Computed values

C14H14Cu2I2N4 in P-1, no. 2 / r2SCAN+rVV10 / energy above the ground-state hull: 225 meV per atom / E_coh: 4.77 eV per atom / density: 2.52 g/cc / spin-orbit-corrected formation energy per atom: -0.021 eV per atom
C18H16N6 in P21/c, no. 14 / r2SCAN+rVV10 / electron DOS mass mde: 8.2 m_0 / 300 K effective density of conduction-band states NC: 5.9e+20 cm⁻³ / energy offset of the second conduction band from the first: 0.00 eV / mh*: 21 m_0 / valence band DOS mass: 15 m_0 / hole effective density of states (Nv) at 300 K: 1.4e+21 cm⁻³